Simulation summary

* chalcopyrite-type zinc germanium phosphide: r2SCAN Fröhlich-model mass m* of valence-band holes 0.37 m_e, electron Fröhlich mass 0.40 m_e